Computed values

[DFT (r2SCAN)] RhCrV4 (space group P6_3/mmc, No. 194) (remark: the magnetic order is undecided): magnetic moment per formula unit = 0.5 μB
[DFT (r2SCAN)] RuLuO4 (space group Cm, No. 8): magnetic moment per formula unit = 0.00 μB
[DFT (r2SCAN)] KMg2As2 (space group I4/mmm): magnetic moment per formula unit = 0.00 μB
[DFT (r2SCAN)] Ag2Li2SiSe4 (space group Ccce, No. 68): magnetic moment per formula unit = 0.00 μB
[DFT (r2SCAN)] Ta2Hf2C3 (space group R-3m, No. 166): magnetic moment per formula unit = 0.00 μB
[DFT (r2SCAN)] BiFeO4 (space group I41md): magnetic moment per formula unit = 0.00 μB
[hybrid DFT (HSE06)] CoGdB2 (space group Cc, No. 9) (remark: another spin order may be lower): magnetic moment per formula unit = 6.98 μB
[vdW-DF-cx] La4As2Br3 (space group P-3m1): magnetic moment per formula unit = 0.00 μB